Calculated properties

Ti₆Ni₅Cu [P1̄, no. 2] | DFT (r2SCAN) | E_f: -0.32 eV/atom
CuSbTe₂ [Pnma, no. 62] | r2SCAN+rVV10 | E_f: -0.08 eV/atom
Sb2B2P3As [P3m1] | DFT (PBEsol) | E_f: 0.01 eV/atom
Hf₇Al₃B₂₀ [P6/mmm, no. 191] | DFT (r2SCAN) | E_f: -0.71 eV/atom
YMoN2 [Pnma] | DFT (r2SCAN) | E_f: -1.31 eV/atom
Tl₃Bi [P6₃/mmc, no. 194] | mBEEF (remark: doubtful: it includes the strain energy of another functional's geometry) | E_f: 0.02 eV/atom
Sc4TiRu5 [P4/mmm] | DFT (r2SCAN) | E_f: -0.62 eV/atom
Y₃RuAl₃Ge₂ [P6̄2m, no. 189] | DFT (r2SCAN) | E_f: -0.87 eV/atom
Ta₄W₅ [I4/mmm, no. 139] | hybrid DFT (HSE06) | E_f: -0.07 eV/atom
Co₃Ni₇ [Amm2, no. 38] | DFT (r2SCAN) (remark: doubtful: it includes the strain energy of another functional's geometry) | E_f: -0.01 eV/atom
WPd₄ [R3̄m, no. 166] | DFT (r2SCAN) | E_f: 0.01 eV/atom
TaNiP [P6₃/mmc, no. 194] | DFT (PBEsol) | E_f: -0.74 eV/atom
CuNbF₆ [R3̄, no. 148] | DFT (r2SCAN) | E_f: -2.82 eV/atom
NaLi3Ca3B21AsF [P4/mmm] | r2SCAN+rVV10 | E_f: -0.60 eV/atom
SrRuHgH₆ [R3m, no. 160] | PET-OMat-S+D3(BJ) (machine-learned potential) | E_f: -0.22 eV/atom
NaTlCd₂Br₆ [C2/c, no. 15] | r2SCAN+rVV10 | E_f: -1.09 eV/atom
Ni2Ru2Ir [P21/m] | DFT (r2SCAN) | E_f: 0.06 eV/atom
Ni₂Cu₇ [P6̄2m, no. 189] | DFT (r2SCAN) | E_f: 0.08 eV/atom
InGaSe₃ [Cmc2₁, no. 36] | rVV10 | E_f: -0.51 eV/atom
RaThSb₂ [R3̄m, no. 166] | r2SCAN+rVV10 | E_f: -1.18 eV/atom
NaLa₂AgSe₄ [P2/m, no. 10] | r2SCAN+rVV10 | E_f: -1.72 eV/atom
BaZnAgGe2 [I-4m2] | PET-OMAD-S (machine-learned potential) | E_f: -0.40 eV/atom
CaPb₂Te₃ [C2/m, no. 12] | hybrid DFT (HSE06) | E_f: -0.91 eV/atom
Sr₃InGaSi₂ [Imm2, no. 44] | DFT (r2SCAN) | E_f: -0.54 eV/atom